Computed values

According to DFT (r2SCAN), RuScLa (space group P4/nmm) has an average atomic basin volume of lanthanum from Bader analysis of 24.8 Å3, an average atomic basin volume of scandium from Bader analysis of 12.6 Å3 and an average atomic basin volume of ruthenium from Bader analysis of 32.9 Å3.

At the DFT (r2SCAN) level, Mn2CuSnGe (space group Pmma) shows an average atomic basin volume of manganese from Bader analysis of 12.1 Å3, an average atomic basin volume of copper from Bader analysis of 14.3 Å3, an average atomic basin volume of tin from Bader analysis of 22.2 Å3 and an average atomic basin volume of germanium from Bader analysis of 19.5 Å3.

At the r²SCAN+rVV10 level, CrCuCaTe3 (space group P21/m) shows an average atomic basin volume of calcium from Bader analysis of 14.6 Å3, an average atomic basin volume of copper from Bader analysis of 14.4 Å3, an average atomic basin volume of chromium from Bader analysis of 12.3 Å3 and an average atomic basin volume of tellurium from Bader analysis of 36.2 Å3.

At the DFT (r2SCAN) level, LaYPt4Sn2 (space group P-6m2) shows an average atomic basin volume of lanthanum from Bader analysis of 20.4 Å3, an average atomic basin volume of yttrium from Bader analysis of 14.4 Å3, an average atomic basin volume of platinum from Bader analysis of 23.7 Å3 and an average atomic basin volume of tin from Bader analysis of 19.8 Å3.

According to DFT (r2SCAN), Mn4GeAs3 (space group Pmm2) has an average atomic basin volume of manganese from Bader analysis of 11.8 Å3, an average atomic basin volume of germanium from Bader analysis of 21.3 Å3 and an average atomic basin volume of arsenic from Bader analysis of 22.7 Å3.

At the r²SCAN+rVV10 level, CuHgInTe3 (space group Cm) shows an average atomic basin volume of copper from Bader analysis of 17.3 Å3, an average atomic basin volume of mercury from Bader analysis of 29.4 Å3, an average atomic basin volume of indium from Bader analysis of 24.9 Å3 and an average atomic basin volume of tellurium from Bader analysis of 38.9 Å3.

According to r²SCAN+rVV10, C13H15F5OZn (space group P-1) has an average atomic basin volume of zinc from Bader analysis of 14.5 Å3, an average atomic basin volume of hydrogen from Bader analysis of 7.0 Å3, an average atomic basin volume of carbon from Bader analysis of 8.5 Å3, an average atomic basin volume of oxygen from Bader analysis of 13.4 Å3 and an average atomic basin volume of fluorine from Bader analysis of 15.7 Å3.

According to DFT (r2SCAN), RhMgSc2 (space group Fm-3m) has an average atomic basin volume of scandium from Bader analysis of 12.5 Å3, an average atomic basin volume of magnesium from Bader analysis of 8.3 Å3 and an average atomic basin volume of rhodium from Bader analysis of 42.3 Å3.